DFT results

Formula & Symmetry & Theory & Result \\
\hline
Ta$_{2}$WRu$_{4}$Co & C2/m & vdW-DF3-opt1 & cell volume (16 atoms) 229.8 Å³; volume per atom 14.36 Å³ \\
TiPtSi & F$\bar{4}$3m & PBEsol & cell volume 200.6 Å³; number of atoms in the cell 12 \\
Li3PS4 & I-42m & SevenNet-0+D3(BJ) (machine-learned potential) & cell volume 296.4 Å³; number of formula units Z 2; volume per atom 18.52 Å³ \\
Fe$_{3}$Al & Pm$\bar{3}$n & revTPSS & cell volume 93.84 Å³; number of formula units Z 2 \\